[MS2] alpha-manganese molybdate [C2/m] (remark: in its own antiferromagnetic order): net moment = 0.00 μB/formula unit
[r²SCAN+rVV10] CsSiI₃ [Pm3̄m]: net moment = 0.00 μB/formula unit
[PBEsol+SOC] intermetallic PtCo₃Ga₄ [R3] (remark: another spin order may be lower): net moment = 1.83 μB/formula unit
[r²SCAN+D4] Bi₄Te₃S₃ [R3m]: net moment = 0.00 μB/formula unit
[MS2] CoNiCu2 [Pmmm] (remark: another spin order may be lower): net moment = 2.46 μB/formula unit
[r²SCAN] shandite-type Co₃Sn₂S₂: net moment = 1.00 μB/formula unit
[r²SCAN] intermetallic TaVPt₄Ni₂ [C222] (remark: another spin order may be lower): net moment = 0.84 μB/formula unit
[r²SCAN] CoSnF₆ (cobalt tin fluoride) [R3̄] (remark: other calculations of this phase find no net moment): net moment = 3.00 μB/formula unit
[r²SCAN+U] RaCuCdF7 [P21/c] (remark: the magnetic order is undecided): net moment = 2.0 μB/formula unit
[GGA-PBE] BaV₄P₄ (barium vanadium phosphide) [Cmce]: net moment = 0.00 μB/formula unit
[DFT-LDA] MoN₂F₄ [P1̄] (remark: other calculations of this phase find no net moment): net moment = 2.00 μB/formula unit
[GGA-PBE] intermetallic IrCo [R3̄m]: net moment = 0.00 μB/formula unit
[r²SCAN] rutile nickel dioxide: net moment = 0.40 μB/formula unit
[GGA-PBE] intermetallic Pd₂Al [Pnma]: net moment = 0.00 μB/formula unit
[SCAN+rVV10] Cs₃ReH₆ (cesium rhenium hydride) [Fm3̄m] (remark: another spin order may be lower): net moment = 2.0 μB/formula unit
[r²SCAN+U+rVV10] spinel CoCr2O4 [Fd-3m]: net moment = 3.00 μB/formula unit
[r²SCAN+rVV10] Ag₂CdGeS₄ [I4̄]: net moment = 0.00 μB/formula unit
[r²SCAN] Fe2Ga2Ge3 [I4/mmm]: net moment = 0.00 μB/formula unit
[GGA-PBEsol] tetragonal diiron boride: net moment = 3.25 μB/formula unit
[r²SCAN+rVV10] Bi₂Sn₂Se₅ (bismuth tin selenide) [P2₁/m]: net moment = 0.00 μB/formula unit
[r²SCAN] TlSe-type thallium indium disulfide: net moment = 0.00 μB/formula unit
[GGA-PBEsol] intermetallic FeNiCu₂ [P4mm]: net moment = 3.02 μB/formula unit
[r²SCAN+rVV10] La₁₀Te₁₉ (lanthanum telluride) [P4₂/n]: net moment = 0.00 μB/formula unit
[r²SCAN] intermetallic Sc₅Ti₄Pt₁₈ [F4̄3m] (remark: the magnetic order is undecided): net moment = 0.33 μB/formula unit
[r²SCAN] InCrTe2 [P-3m1]: net moment = 0.00 μB/formula unit
[r²SCAN] intermetallic Na₆Li₆Mg [P6/mmm]: net moment = 0.00 μB/formula unit
[r²SCAN] TmCuTe₂ (thulium copper telluride) [P2/m] (remark: 4f moments left out): net moment = 0.00 μB/formula unit
[r²SCAN] ScCoH₄ (scandium cobalt hydride) [Cmcm]: net moment = 0.00 μB/formula unit
[GGA-PBEsol] tetragonal dysprosium pyrogermanate (remark: 4f moments left out): net moment = 0.00 μB/formula unit
[r²SCAN+rVV10] Na₇CuCl₈ (sodium copper chloride) [Fm3̄m]: net moment = 0.00 μB/formula unit
[PBE+U] intermetallic MgGd₄Rh [F4̄3m]: net moment = 30.15 μB/formula unit
[r²SCAN] Ti₅Mn₂N₂ (titanium manganese nitride) [I4/mmm] (remark: the magnetic order is undecided): net moment = 0.00 μB/formula unit